Calculated properties

r²SCAN run on Nb2SiP2 in Pmmn, #59 finished: unit cell volume (10 atoms) = 155.1 Å³
r²SCAN run on lithium trifluoroberyllate in R-3c, #167 finished: unit cell volume (hexagonal axes) = 278.7 Å³, number of formula units Z = 6
r²SCAN run on LaTeO4F in C2/m, #12 finished: unit cell volume = 520.8 Å³, number of atoms in the cell = 28
AM05 run on La2NiZn in R3m, #160 finished: unit cell volume (hexagonal axes, Z = 3) = 286.1 Å³
r²SCAN run on A15 W3Si finished: unit cell volume (8 atoms) = 118.6 Å³
MACE-MPA-0 (machine-learned potential) run on SnGeSi in P-1, #2 finished: unit cell volume (6 atoms) = 153.9 Å³
HSE06+D3 run on GaAlSe2 in P-6m2, #187 finished: unit cell volume = 201.9 Å³, number of formula units Z = 2, volume per atom = 25.24 Å³
PBE+D3(BJ) run on TaSnSe2S2 in Pm finished: unit cell volume = 138.3 Å³, number of atoms in the cell = 6
r²SCAN run on NbWGe2Si2 in C2/m finished: unit cell volume (Z = 2) = 177.4 Å³
r²SCAN run on MgHg2ZnS4 in I-42m finished: unit cell volume = 374.4 Å³, number of atoms in the cell = 16
r²SCAN run on La3Ru4Cu2Ga9 in Cmmm, #65 finished: unit cell volume = 638.6 Å³, number of atoms in the cell = 36
r2SCAN+U run on Be4CrO5 in P42/mmc finished: unit cell volume (Z = 2) = 153.8 Å³
r²SCAN run on Ag4Ti2S2Te3Se in P1, #1 finished: unit cell volume = 323.2 Å³, number of formula units Z = 1
PBE0 run on perovskite rubidium cobalt trifluoride finished: unit cell volume = 71.05 Å³, number of atoms in the cell = 5
SevenNet-l3i5 (machine-learned potential) run on HfTiBr6 in Fm-3m (remark: not the ground state) finished: unit cell volume (32 atoms) = 1160 Å³
EAM (force field) run on Zr2Ni in I4/mcm finished: unit cell volume = 213.4 Å³, number of atoms in the cell = 12
r2SCAN+rVV10 run on Li5CuSbAs in Pmma, #51 finished: unit cell volume (Z = 2) = 271.0 Å³, volume per atom = 16.94 Å³
PET-OMat-S (machine-learned potential) run on ordered LiTa0.5Nb0.5O3 in R3, #146 finished: unit cell volume (hexagonal axes) = 327.9 Å³, number of atoms in the cell = 30
r²SCAN run on KVO3·H2O in P212121, #19 finished: unit cell volume = 399.0 Å³, number of formula units Z = 4
PBEsol run on CsIn5Bi2 in P3m1 finished: unit cell volume (Z = 1) = 279.7 Å³
TM run on tantalum(II) oxide in Fm-3m, #225 finished: unit cell volume (8 atoms) = 89.76 Å³
rSCAN run on LiIn2AlCl6 in Fm-3m, #225 finished: unit cell volume = 925.6 Å³, number of formula units Z = 4
HSEsol run on β-silver(I) selenide finished: unit cell volume (Z = 4) = 232.6 Å³
PBE run on Fe3Ni3P4Cl4 in Imm2, #44 (remark: not the ground state) finished: unit cell volume = 447.0 Å³, number of formula units Z = 2
r²SCAN run on ZrCrP in Pnma finished: unit cell volume (12 atoms) = 184.6 Å³
r²SCAN run on Cs2AgBaCl6 in Fm-3m, #225 finished: unit cell volume = 1380 Å³, number of atoms in the cell = 40
r²SCAN run on ordered Cs2Rb0.5K0.5Sb in P-62m, #189 finished: unit cell volume (24 atoms) = 1255 Å³
r²SCAN run on CuBSe2 in P-4m2 finished: unit cell volume (4 atoms) = 67.96 Å³, volume per atom = 16.99 Å³
r²SCAN run on ScNbSnC in P63mc, #186 finished: unit cell volume (8 atoms) = 133.1 Å³
r²SCAN run on rock-salt lead(II) selenide finished: unit cell volume (8 atoms) = 235.9 Å³
PBE+D3(BJ) run on cerium oxytelluride in I4/mmm, #139 finished: unit cell volume = 202.9 Å³, number of atoms in the cell = 10
PET-OMat-S (machine-learned potential) run on KNa3S2 in P-4m2 finished: unit cell volume = 159.2 Å³, number of formula units Z = 1, volume per atom = 26.53 Å³